GFN1-xTB (tight binding) run on AsGa4NP2 in Pm finished: cell volume V (8 atoms) = 162.5 Å³, volume per atom = 20.31 Å³